compound	space group	method	result
KS₈	I-4m2, #119	DFT-PBEsol	unit cell volume 514.9 Å³; number of formula units Z 2
Y4B	Cmcm	DFT (r2SCAN)	cell volume V 1094 Å³; number of atoms in the cell 40; volume per atom 27.35 Å³
TaNi	P4/nmm	mBEEF	cell volume V (4 atoms) 55.59 Å³; volume per atom 13.90 Å³
PdPt₅Se₁₂	C2/m, #12	r²SCAN+D3(BJ)	unit cell volume (Z = 2) 781.1 Å³; volume per atom 21.70 Å³
Co₂Ni₃Pt₂	C2/m, #12	PET-OMat-S (machine-learned potential)	volume of the conventional unit cell (14 atoms) 172.2 Å³
Ba₃O₉Sc₂W	P-3m1, #164	DFT (r2SCAN)	volume of the unit cell (15 atoms) 209.9 Å³
S₄Sc₅Si	I4/m, #87	HSE12s	volume of the conventional unit cell (Z = 2) 361.5 Å³
PbHg2S2Se	Cmc21	PET-OMat-S (machine-learned potential)	unit cell volume (Z = 4) 738.7 Å³; volume per atom 30.78 Å³
Hg₂Se₃TeW₂	P3m1, #156	r²SCAN+rVV10	conventional cell volume 185.7 Å³; number of formula units Z 1
InTe	R3m	DFT (LDA)	unit cell volume (hexagonal axes) 410.9 Å³; number of atoms in the cell 12; volume per atom 34.24 Å³
CuSiZn₂	Pmm2, #25	DFT-PBEsol	cell volume V (4 atoms) 53.90 Å³
Cd₆SSe₃Te₂	P31m, #157	Stillinger-Weber (force field)	unit cell volume 349.5 Å³; number of atoms in the cell 12